Computed values

## Fe6CuBa7F34 (C2/m)
r2SCAN+U results
density: 4.58 g/cm³

## Au3PdCa (Cmcm)
r²SCAN results
remark: elastically unstable
density: 12.2 g/cm³

## GaBa2Se3 (P21)
r2SCAN+rVV10 results
density: 5.26 g/cm³
energy above competing phases: 15 meV/atom
cohesive energy: 4.42 eV/atom

## Sr4GeS5 (I4)
r2SCAN+rVV10 results
density: 3.69 g/cm³

## ZnSr3O (Pm-3m)
r2SCAN+rVV10 results
density: 4.23 g/cm³

## AgNi3As3 (Pm)
r2SCAN+rVV10 results
density: 8.26 g/cm³
energy above competing phases: 49 meV/atom
cohesive energy: 4.09 eV/atom
states at Fermi level: 0.44 per eV per atom

## ZnIn2HfN4 (Pmn21)
r2SCAN+rVV10 results
density: 7.66 g/cm³
energy above competing phases: 57 meV/atom
cohesive energy: 4.74 eV/atom

## Hf2Fe3Al (R-3m)
r²SCAN results
density: 10.27 g/cm³
energy above competing phases: 17 meV/atom
cohesive energy: 5.37 eV/atom
states at Fermi level: 0.57 per eV per atom

## TaCsSe3 (P63/mmc)
HSEsol results
density: 6.20 g/cm³
energy above competing phases: 25 meV/atom

## Bi2Ta2O (Cmmm)
r2SCAN+rVV10 results
density: 10.40 g/cm³
energy above competing phases: 272 meV/atom
cohesive energy: 5.55 eV/atom
states at Fermi level: 0.40 per eV per atom

## Cr2O5 (C2/m)
r2SCAN+U results
density: 2.91 g/cm³
energy above competing phases: 51 meV/atom

## GaKTe2 (C2/c)
r2SCAN+rVV10 results
density: 4.31 g/cm³
energy above competing phases: 15 meV/atom
cohesive energy: 3.06 eV/atom